MPB, on r2SCAN with the gap of HSE06 gives rhombohedral LiSnCl₃ (lithium tin trichloride) (space group R3c) a minimum pitch between two waveguides at 450 nm of 868 nm.